When IrNb4Ti4 (I4/mmm, no. 139) is calculated with r2SCAN, the nearest neighbours (Ti–Ir) is 2.71 Å and the nearest neighbours (Nb–Nb) is 2.79 Å.